Simulation summary

Q: What does MACE-MPA-0+D3(BJ) (machine-learned potential) give for MgSiO3 (C2/m)?
A: The unit-cell volume is 184.3 Å³ and the number of atoms in the cell is 20.

Task: estimate the PBEsol result for VRu intermetallic (P4/nmm).
Answer: volume of the unit cell (4 atoms) 52.73 Å³ and volume per atom 13.18 Å³